r2SCAN gives skutterudite Co$_{2}$Ge$_{3}$Te$_{3}$ (R$\bar{3}$, rhombohedral) a volume of 20.7 Å³/atom.

HSEsol gives SrTeSe2 (P4mm) a volume of 28.3 Å³/atom.

r2SCAN gives K3SrAm2O6 (C2/m) a volume of 17.3 Å³/atom.

HSE06 gives Mn$_{2}$TiWO$_{6}$ (P1, triclinic) a volume of 11.2 Å³/atom.

r2SCAN gives SrIn (P6$_{3}$/mmc, hexagonal) a volume of 41.8 Å³/atom.

r2SCAN+rVV10 gives Np$_{2}$AuSb$_{4}$ (P$\bar{4}$m2, tetragonal) a volume of 26.8 Å³/atom.

r2SCAN predicts that MnNiCuIn (F$\bar{4}$3m, cubic) has a volume of 14.1 Å³/atom.

r2SCAN+rVV10 gives Am(NO$_{3}$)(SO$_{4}$)·3H$_{2}$O (P2$_{1}$/m, monoclinic) a volume of 9.9 Å³/atom.